With SevenNet-0 (machine-learned potential), we obtain for Mo substituting for Ru in tetragonal Ru₂Al₃ (space group I4/mmm, No. 139) (1-in-10 replacement) a substitution energy of 0.9 eV.
With r²SCAN, we obtain for monoclinic Ba₂Ni₂Al (space group C2/c, No. 15) a K_0 of 28 GPa.
Calculations on monoclinic CsB₆As₅ (space group C2/m, No. 12) (temperature: 300) with r²SCAN yield a four-phonon scattering fraction for heat-carrying modes at 300 K from the Boltzmann transport equation with r2SCAN of 7.0 % and a mean free path above which phonons carry half of the heat at 300 K (Boltzmann transport, r²SCAN) of 19.5 nm.
Calculations on 8H-silicon carbide (space group P6₃mc, No. 186) with r²SCAN yield a powder SHG coefficient of 6.14 pm/V, a largest nonlinear optical coefficient d with fundamental and second harmonic polarised in the same direction of 11.2 pm/V and a Miller's ratio of 0.035 pm/V.
Calculations on orthorhombic ordered MgSe₀.₈S₀.₂ (space group Immm, No. 71) with r2SCAN+SOC yield a spin splitting of the valence band of 0.00 meV, a coefficient α of the SOC-induced valence-band spin splitting of 0.00 eV Å, a spin splitting Δ_CB of 0.00 meV and a linear spin-splitting coefficient of the conduction band of 0.00 eV Å.
With r²SCAN, we obtain for monoclinic NiCu (space group C2/m, No. 12) a Fermi-level density of states of 0.60 per eV per atom.
Calculations on rhombohedral Ba₂AgAs (space group R3̄m, No. 166) with PBEsol on HSE06 bands+SOC yield a directionally averaged electron mobility at 300 K of 124.1 cm² V⁻¹ s⁻¹, a μ_n (⊥ c, T = 300 K) of 123.3 cm² V⁻¹ s⁻¹ and a μ_n (∥ c, T = 300 K) of 125.7 cm² V⁻¹ s⁻¹.
With r2SCAN+rVV10 with HSE06 band edges, we obtain for the Ca₂Ta₂O₇(100)/monoclinic BiVO₄(010) heterointerface a valence-band offset (film minus the substrate) of 0.141 eV and a conduction-band offset (film minus the substrate) of 0.714 eV.